Calculated properties

With GGA-PBEsol, we obtain for SrAgIrGe₂ [I-4m2, tetragonal] a density of states within about 0.2 eV of the Fermi level of 0.535 states/eV per atom, a shear modulus (Hill average) of 34.32 GPa, a Young's modulus (Hill average) of 91.37 GPa, an elastic constant C11 of 147.3 GPa, an elastic constant C12 of 51.64 GPa and an elastic constant C13 of 71.09 GPa.
Calculations on Nb₃TiC₂Sn₂ [P3m1, trigonal] with OFR2 yield a density of states within about 0.2 eV of the Fermi level of 0.495 states/eV per atom.
Calculations on TaSiGe [P3112] (-1.6% uniaxial strain along [0001]) with MS-PBEl yield a density of states within about 0.2 eV of the Fermi level of 0.333 states/eV per atom.
With SCAN, we obtain for Mo2CuAl [I4/mmm] a density of states within about 0.2 eV of the Fermi level of 0.481 states/eV per atom and a mean Fermi velocity of 5.792 10⁵ m/s.
Calculations on Ta₂TiSi₂C₅ [P3m1, trigonal] with DFT-LDA yield a density of states within about 0.2 eV of the Fermi level of 0.329 states/eV per atom.
Calculations on D022 vanadium trialuminide (uniaxially strained by +1.6% along [100], zero transverse strain) with HSE yield a density of states within about 0.2 eV of the Fermi level of 0.147 states/eV per atom, an energy relative to the unstrained cell of 2.789 meV/atom and a uniaxial stress, positive in tension of 3.827 GPa.
Calculations on the ScTi₄Ir₅(110) surface [P4/mmm, tetragonal] (8.3 Å thick) with DFT-LDA (remark: doubtful) yield a density of states within about 0.2 eV of the Fermi level of 0.760 states/eV per atom.
With r²SCAN-L, we obtain for CrMoAs2 [Pmc21] a density of states within about 0.2 eV of the Fermi level of 0.811 states/eV per atom.